First-principles data

orthorhombic CdPtSn2O6 in #65 / r²SCAN / volume of the unit cell: 251.8 Å³ / number of atoms in the cell: 20
cubic Sr4Au in #221 / r²SCAN / conventional cell volume (5 atoms): 239.3 Å³
D03 Mn3Ga / r²SCAN (remark: not the ground state) / volume of the unit cell (Z = 4): 209.9 Å³ / volume per atom: 13.12 Å³
D024 HfPd3 in #194 / revTPSS / unit cell volume: 247.7 Å³ / number of formula units Z: 4 / volume per atom: 15.48 Å³
SiGe in I213 / rev-vdW-DF2 / cell volume (16 atoms): 316.3 Å³ / volume per atom: 19.77 Å³
cubic Mg3WN4 in #215 / r²SCAN / cell volume (Z = 1): 156.4 Å³ / volume per atom: 19.55 Å³
trigonal Ga5AlAs5Sb in #156 / r²SCAN / unit cell volume (12 atoms): 285.1 Å³ / volume per atom: 23.75 Å³
LaB3O6 in C2/c / HSE06 / cell volume: 422.8 Å³ / number of formula units Z: 4 / volume per atom: 10.57 Å³